When Ti2TaS6 (C2/m, #12) is calculated with r2SCAN+rVV10, the 44 component of the elastic stiffness tensor in Voigt notation is 40.3 GPa, the 55 component of the elastic stiffness tensor in Voigt notation is 43.4 GPa, the 66 component of the elastic stiffness tensor in Voigt notation is 29.8 GPa, the 15 component of the elastic stiffness tensor in Voigt notation is 19.7 GPa, the 25 component of the elastic stiffness tensor in Voigt notation is 10.9 GPa and the 35 component of the elastic stiffness tensor in Voigt notation is 37.8 GPa.
We ran r²SCAN on Cu3VSe2S2 (Cmm2, #35) and found that its 44 component of the elastic stiffness tensor in Voigt notation is 20.8 GPa, its 55 component of the elastic stiffness tensor in Voigt notation is 20.6 GPa and its 66 component of the elastic stiffness tensor in Voigt notation is 34.6 GPa.
We ran r²SCAN on Ba3Sr2CaO6 (C2/m) and found that its 46 component of the elastic stiffness tensor in Voigt notation is 3.7 GPa.
We ran r²SCAN on CrRh5Pt2 (I4/mmm, #139) and found that its 11 component of the elastic stiffness tensor in Voigt notation is 393 GPa, its 12 component of the elastic stiffness tensor in Voigt notation is 198 GPa, its 13 component of the elastic stiffness tensor in Voigt notation is 178 GPa, its 33 component of the elastic stiffness tensor in Voigt notation is 385 GPa, its 44 component of the elastic stiffness tensor in Voigt notation is 161 GPa and its 66 component of the elastic stiffness tensor in Voigt notation is 190 GPa.
When La6C3F2 (C2/m, #12) is calculated with r²SCAN, the 46 component of the elastic stiffness tensor in Voigt notation is 4.9 GPa.
We ran r2SCAN+U on LaBi3Ni4O12 (P1, #1) and found that its 44 component of the elastic stiffness tensor in Voigt notation is 74.4 GPa, its 55 component of the elastic stiffness tensor in Voigt notation is 66.8 GPa, its 66 component of the elastic stiffness tensor in Voigt notation is 64.4 GPa, its 14 component of the elastic stiffness tensor in Voigt notation is 5.9 GPa, its 15 component of the elastic stiffness tensor in Voigt notation is -1.6 GPa and its 16 component of the elastic stiffness tensor in Voigt notation is 36.3 GPa.